Formula & Symmetry & Case & Theory & Result \\
\hline
Rb₂Li₂SeTe & No. 99 & - & GGA-PBEsol & conduction-band effective mass 0.24 m₀ \\
Li₂B₄O₇ & No. 110 & at a temperature of 300 K & r²SCAN & a-axis phonon thermal conductivity κph 3.2 W/m·K; κL,b 3.2 W/m·K; lattice part of the thermal conductivity along c 2.1 W/m·K \\